Electron carriers in orthorhombic antiperovskite Ca3SiO (space group Pnma) was studied in r²SCAN+SOC (remark: The undoped crystal's own electrons and holes change the coefficient by 10 μV/K or more up to 10¹⁸ per cm³ at 600 K and up to 10¹⁹ at 900 K, and the second set's often at heavier doping and lower temperature too. Those values, of which some even have their sign reversed, hang on the gap, and on giving electrons and holes the same relaxation time. r2SCAN usually makes a gap too narrow. HSE06 gives these bands a gap of 0.62 eV), where its (S²σ/τ)_max at T = 600 K equals 12 ×10¹⁰ W/(m K² s) and its (S²σ/τ)_max at T = 900 K equals 21 ×10¹⁰ W/(m K² s).

Cs4KHg3F12 (space group Im-3m) was studied in r²SCAN, where its single-crystal elastic constant C11 equals 71.1 GPa, its single-crystal elastic constant C12 equals 30.7 GPa and its single-crystal elastic constant C44 equals 12.2 GPa.

Within r²SCAN, HfZrTiNi3PdAs4 (space group Pm) is found to have a D(EF) with spin-orbit interaction of 0.12 per eV per atom.

Mn incorporated on the Sc sublattice in B-type Sc2O3 (space group C2/m) (Wyckoff site 4i, x = 0.47, y = 0, z = 0.18) was studied in r²SCAN with HSE06 band edges (remark: further charges may be stable), where its emission FWHM at 300 K for electron capture in charge state +1 equals 0.74 eV.

Mg4PtCu (space group I422) was studied in PBEsol, where its lowest zone-center optical phonon frequency (negative if imaginary) equals 125.9 cm⁻¹.

Na4GaBr5 (space group I4/m) was studied in HSE06+BSE, where its binding energy Eb of the lowest-energy direct exciton equals 1.210 eV, its first bright exciton energy EX equals 2.610 eV and its refractive index at 589 nm including excitonic effects equals 2.345.

Sn4SbAsSe2 (space group P2/m) was studied in r²SCAN+rVV10, where its shortest Sn–As bond length equals 2.90 Å, its shortest Sn–Se bond length equals 2.96 Å and its shortest Sn–Sb bond length equals 2.98 Å.

Ba2HfSe2S2 (space group I4/mmm) (for T = 300 K) was studied in r²SCAN+rVV10, where its frequency at which the normalised accumulated lattice thermal conductivity reaches 50% equals 49 cm⁻¹ and its frequency at which the normalised accumulated lattice thermal conductivity reaches 90% equals 153 cm⁻¹.

Ba2MnZn2P2O2 (space group I4/mmm) was studied in PET-OMat-S (machine-learned potential), where its single-crystal elastic constant C44 equals 38.83 GPa, its Poisson's ratio from the Hill-averaged bulk and shear moduli equals 0.234, its longitudinal sound velocity vl (polycrystalline) equals 4.543 km s⁻¹, its shear sound speed (polycrystalline) equals 2.677 km s⁻¹ and its θD from the mean sound velocity equals 329.5 K.

BaGdCuSeS2 (space group Cmcm) was studied in r²SCAN+rVV10, where its energy above the convex hull equals 22 meV per atom, its atomisation energy per atom equals 5.17 eV atom⁻¹ and its density ρ equals 5.68 g/cm^3.

Within PBE0@PBE, Ba2AlSbO6 (space group Fm-3m) (lattice parameters set to Sr2AlSbO6 values) is found to have a calculated direct band gap of 4.810 eV.

Within rev-vdW-DF2, α-nitrogen (N) (remark: doubtful: two programs disagree under rev-vdW-DF2) is found to have a volume of 21.8 A^3/atom.

Within MGGAC, ordered Cd0.5Hg0.5Te (space group P-4m2) is found to have a calculated bandgap of 1.17 eV.

Within vdW-DF3-opt1, ScHfZrZn3 (space group I4/mmm) (remark: doubtful: it includes the strain energy of another functional's geometry) is found to have a formation enthalpy of -0.31 eV atom⁻¹.

Within r²SCAN, CaInGa4 (space group P6/mmm) is found to have a magnitude of CQ(In) of 30.1 MHz, a highest-frequency In NQR line of 5.01 MHz, an EFG Vzz (Ga) of 2.83 ×10²¹ V/m², a ηQ(Ga) of 0.03, a magnitude of CQ(Ga) of 11.7 MHz and a highest-frequency Ga NQR line of 5.86 MHz.

Within r²SCAN, Hf2Ni2Ir4B (space group I4/mmm) is found to have a single-crystal elastic constant C11 of 456 GPa, a single-crystal elastic constant C12 of 154 GPa, a single-crystal elastic constant C13 of 187 GPa, a single-crystal elastic constant C33 of 384 GPa, a single-crystal elastic constant C44 of 104 GPa and a single-crystal elastic constant C66 of 99.1 GPa.